Computed values

Within r²SCAN, La₄PdRh₂ (space group I4̄2d) is found to have a shear modulus G of 15.9 GPa, a modulus of elasticity in tension of 43.9 GPa, a Poisson's ratio σ of 0.38, a ρ_calc of 7.74 g/cm³, a bulk modulus B of 58.7 GPa and a universal elastic anisotropy (A_U) of 0.82.
CuInSe₂(110) covered by KPrS₂(101̄4) was studied in r2SCAN+rVV10, where its W_sep equals 0.546 J/m^2, its shortest interfacial contact distance equals 2.20 angstrom and its interface dipole barrier equals -1.25 eV.
Within r2SCAN+rVV10, V_{Cu}⁰ in ordered CuGaTe₁.₅Se₀.₅ (space group C2) is found to have a total magnetic moment difference (cell with one vacancy minus perfect cell) of 0.00 Bohr magnetons.
ClLi₄N (space group R3̄m) (+0.5% (0001) biaxial strain) was studied in GGA-PBEsol, where its volume equals 12.4 Å3/atom.
RbNaCd2P2 (space group P4mm) (on the lattice of RbNaMg2P2) was studied in HSE, where its calculated lowest direct bandgap equals 0.948 eV.
Al₆Co₂IrTi₃ (space group Cmmm) was studied in GGA-PBEsol (remark: doubtful: it relaxed to a cell whose proportions differ from the given one's by over 8%), where its bulk modulus equals 150 GPa.
Within GGA-PBEsol, FeCoNi2 (space group P4/mmm) is found to have a cell length a of 3.454 angstrom, a lattice parameter c of 3.551 angstrom, a ρ_calc of 9.099 g/cm³, a mean NN distance of 2.443 angstrom and an average distance d_avg from Ni to the 12 nearest atoms of 2.465 angstrom.
Within r2SCAN+rVV10, F₃O₄SSb (space group P2₁2₁2₁) is found to have a calculated energy gap of 3.85 eV.
ordered Mg₀.₅Zn₀.₅Se (space group Aem2) was studied in PET-MAD-S 1.6 (machine-learned potential), where its enthalpy of formation equals -1.16 eV per atom.
V on Sn's site in Cu2BeSnSe4 (space group I-4) was studied in HSE, where its (0/−1) charge transition level above the VBM equals 0.16 eV and its (0/−1) charge transition level below the CBM equals 1.04 eV.
LaPu2O6 (space group Cm) was studied in r2SCAN+U, where its spin splitting between the valence band edges equals 0.72 eV and its conduction band edge splitting ΔE_c between spin channels equals 1.38 eV.
Within HSE, Ga4Zr3O12 (space group P4/nbm) is found to have a calculated energy gap of 5.25 eV.